Crystal & Symmetry & Theory & Remark & Result \\
\hline
Cl2F16O8Pb9 & R-3, #148 & r2SCAN+rVV10 & - & elastic constant (C15) -3.4 GPa \\
Mo5TaW6 & Immm, #71 & r²SCAN & - & elastic constant (C11) 469 GPa; elastic constant (C12) 181 GPa; elastic constant (C13) 221 GPa; elastic constant (C22) 515 GPa; elastic constant (C23) 178 GPa; elastic constant (C33) 473 GPa \\
Ca2CoF6 & P21/c & r2SCAN+U & - & elastic constant (C46) 3.7 GPa \\
Mg2Pd3 & C2/m, #12 & r²SCAN & - & elastic constant (C44) 63.9 GPa; elastic constant (C55) 37.5 GPa; elastic constant (C66) 57.6 GPa; elastic constant (C15) 15.2 GPa; elastic constant (C25) 12.8 GPa; elastic constant (C35) -33.3 GPa \\
Au6Ba2GeSi & C2/m, #12 & r²SCAN & - & elastic constant (C46) -11.6 GPa \\
AgPSi & R3m, #160 & r²SCAN & - & elastic constant (C11) 132 GPa; elastic constant (C12) 25.3 GPa; elastic constant (C13) 28.7 GPa; elastic constant (C33) 267 GPa; elastic constant (C44) 10.3 GPa; elastic constant (C14) 1.9 GPa \\
Ba2In2Pt & C2/m, #12 & r²SCAN & - & elastic constant (C46) 1.8 GPa \\
BC2Sc2 & I4/mmm, #139 & r²SCAN & - & elastic constant (C11) 309 GPa; elastic constant (C12) 71.3 GPa; elastic constant (C13) 36.4 GPa; elastic constant (C33) 430 GPa; elastic constant (C44) 31.1 GPa; elastic constant (C66) 124 GPa \\
CaCu4Y & Imm2, #44 & r²SCAN & - & elastic constant (C44) 25.3 GPa; elastic constant (C55) 38.2 GPa; elastic constant (C66) 19.6 GPa \\
Ag4InMg5 & P4/mmm, #123 & r²SCAN & - & elastic constant (C11) 77.9 GPa; elastic constant (C12) 57.9 GPa; elastic constant (C13) 57.1 GPa; elastic constant (C33) 70.7 GPa; elastic constant (C44) 42.2 GPa; elastic constant (C66) 46.6 GPa \\
Bi(SeO3)Cl & P212121 & r²SCAN & - & elastic constant (C44) 27.2 GPa; elastic constant (C55) 24.6 GPa; elastic constant (C66) 21.1 GPa \\
MgZn2Se3 & Cc & r²SCAN & - & elastic constant (C44) 22.0 GPa; elastic constant (C55) 21.2 GPa; elastic constant (C66) 27.7 GPa; elastic constant (C15) 9.4 GPa; elastic constant (C25) -9.0 GPa; elastic constant (C35) -0.3 GPa \\
Zr3Mn2In3 & P-62m & r²SCAN & - & elastic constant (C11) 159 GPa; elastic constant (C12) 51.6 GPa; elastic constant (C13) 70.6 GPa; elastic constant (C33) 125 GPa; elastic constant (C44) 67.8 GPa \\
Ga2S4Zn & P-42m, #111 & r²SCAN & - & elastic constant (C11) 89.1 GPa; elastic constant (C12) 53.3 GPa; elastic constant (C13) 39.8 GPa; elastic constant (C33) 83.3 GPa; elastic constant (C44) 44.7 GPa; elastic constant (C66) 58.1 GPa \\
Ba2BiCu3O6 & P4/mmm, #123 & r²SCAN & - & elastic constant (C11) 208 GPa; elastic constant (C12) 97.3 GPa; elastic constant (C13) 54.6 GPa; elastic constant (C33) 121 GPa; elastic constant (C44) 26.7 GPa; elastic constant (C66) 74.0 GPa \\
Ag2GeS4Si & Pmn2_1, #31 & r²SCAN & - & elastic constant (C11) 113 GPa; elastic constant (C12) 29.6 GPa; elastic constant (C13) 36.3 GPa; elastic constant (C22) 61.1 GPa; elastic constant (C23) 25.9 GPa; elastic constant (C33) 86.0 GPa \\
Hf2V2Rh & I4/mmm & r²SCAN & - & elastic constant (C11) 205 GPa; elastic constant (C12) 98.5 GPa; elastic constant (C13) 98.2 GPa; elastic constant (C33) 255 GPa; elastic constant (C44) 56.7 GPa; elastic constant (C66) 66.4 GPa \\
BrCl3Zr2 & P-6m2, #187 & r2SCAN+rVV10 & - & elastic constant (C11) 139 GPa; elastic constant (C12) 26.9 GPa; elastic constant (C13) 10.4 GPa; elastic constant (C33) 40.4 GPa; elastic constant (C44) 8.5 GPa \\
Eu(SeO3)Cl & Pnma & r²SCAN & - & elastic constant (C44) 14.6 GPa; elastic constant (C55) 30.3 GPa; elastic constant (C66) 3.1 GPa \\
Y2ScZrP4 & P2/m & r²SCAN & - & elastic constant (C11) 198 GPa; elastic constant (C12) 51.4 GPa; elastic constant (C13) 67.4 GPa; elastic constant (C22) 199 GPa; elastic constant (C23) 67.2 GPa; elastic constant (C33) 185 GPa \\
La6CO3N2 & C2/m & r²SCAN & - & elastic constant (C46) -1.9 GPa \\
CaNRhSi & P4/nmm, #129 & r²SCAN & - & elastic constant (C11) 169 GPa; elastic constant (C12) 98.5 GPa; elastic constant (C13) 96.4 GPa; elastic constant (C33) 253 GPa; elastic constant (C44) 70.3 GPa; elastic constant (C66) 86.9 GPa \\
AgGaSn & Cm & r²SCAN & - & elastic constant (C46) 6.0 GPa \\
Er6I10Ir & P-1, #2 & r2SCAN+rVV10 & - & elastic constant (C11) 48.6 GPa; elastic constant (C12) 10.4 GPa; elastic constant (C13) 11.0 GPa; elastic constant (C22) 48.3 GPa; elastic constant (C23) 12.9 GPa; elastic constant (C33) 44.0 GPa \\
CsHO10P3V & C2/c, #15 & r2SCAN+U & - & elastic constant (C11) 89.0 GPa; elastic constant (C12) 40.2 GPa; elastic constant (C13) 21.4 GPa; elastic constant (C22) 121 GPa; elastic constant (C23) 68.9 GPa; elastic constant (C33) 88.8 GPa \\
La2CuTiO6 & P21/c & r²SCAN & elastically unstable & elastic constant (C44) 90.3 GPa; elastic constant (C55) 85.1 GPa; elastic constant (C66) -59.2 GPa; elastic constant (C15) -11.2 GPa; elastic constant (C25) 9.3 GPa; elastic constant (C35) -9.1 GPa \\
AsCeFO4 & Pnma, #62 & r²SCAN & - & elastic constant (C11) 193 GPa; elastic constant (C12) 36.5 GPa; elastic constant (C13) 71.0 GPa; elastic constant (C22) 196 GPa; elastic constant (C23) 57.3 GPa; elastic constant (C33) 167 GPa \\
AgMo2O13P3 & P2_1/c, #14 & r2SCAN+U & - & elastic constant (C11) 223 GPa; elastic constant (C12) 9.4 GPa; elastic constant (C13) 38.4 GPa; elastic constant (C22) 96.9 GPa; elastic constant (C23) 49.6 GPa; elastic constant (C33) 84.1 GPa \\
Ag2In2S3Te & C2, #5 & r2SCAN+rVV10 & - & elastic constant (C11) 74.2 GPa; elastic constant (C12) 48.4 GPa; elastic constant (C13) 44.3 GPa; elastic constant (C22) 61.9 GPa; elastic constant (C23) 50.3 GPa; elastic constant (C33) 75.3 GPa \\
InLaSe4Sr2 & P2/m, #10 & r2SCAN+rVV10 & - & elastic constant (C11) 74.9 GPa; elastic constant (C12) 22.0 GPa; elastic constant (C13) 35.8 GPa; elastic constant (C22) 78.9 GPa; elastic constant (C23) 34.2 GPa; elastic constant (C33) 73.4 GPa \\
CuFe2Ga & I4/mmm, #139 & r²SCAN & - & elastic constant (C11) 201 GPa; elastic constant (C12) 188 GPa; elastic constant (C13) 102 GPa; elastic constant (C33) 226 GPa; elastic constant (C44) 83.5 GPa; elastic constant (C66) 155 GPa \\
C8H8HgN4S2 & Fdd2, #43 & r2SCAN+rVV10 & - & elastic constant (C11) 19.2 GPa; elastic constant (C12) 17.1 GPa; elastic constant (C13) 7.6 GPa; elastic constant (C22) 25.9 GPa; elastic constant (C23) 6.2 GPa; elastic constant (C33) 34.8 GPa \\